DFT results

Crystal	Space group	System	Functional	E_surf [J/m²]
LaNi2AsN	Cmcm	(100) surface, ending in LaNi2AsN over LaNi2AsN	DFT (r2SCAN)	1.40